Simulation summary

## La2Se2S in Ibam
r2SCAN+rVV10 results
electron density of states mass: 0.52 m_e
effective density of conduction states at 300 K: 9.3e+18 per cm³
distance to the next conduction band: 0.99 eV
hole mass: 0.84 m_e
hole density of states mass: 4.2 m_e
effective density of valence states at 300 K: 2.2e+20 per cm³